Computed values

crystal; space group; system; functional; result
Pd4Zr2HfAs4; Pm, No. 6; -; r2SCAN; "plasma frequency ω_p 0.99 eV; root-mean-square Fermi velocity 2.67 ×10⁵ m/s; ρ_0λ product 144 ×10⁻¹⁶ Ω m²; min. plasma freq. 0.74 eV; highest plasma frequency ω_p in any direction 1.10 eV; resistivity–mean free path product along the best axis 106 ×10⁻¹⁶ Ω m²"
NaTl2UCl6; C2/m; -; HSE06; calculated lowest direct bandgap 2.12 eV
FeB-type titanium monosilicide; Pnma, No. 62; +2.25% shear strain between [100] and [010]; HSE06; lowest zone-center optical phonon frequency (negative if imaginary) 176.8 1/cm
Sn2Ga; R-3m, No. 166; -; r2SCAN; "occupation n_4s per Ga atom 1.3; occupied Ga 4s band center relative to the Fermi level -5.63 eV; occupation n_4p per Ga atom 1.9; occupied Ga 4p band center relative to the Fermi level -3.79 eV; occupation n_5s per Sn atom 1.5; occupied Sn 5s band center relative to the Fermi level -6.82 eV"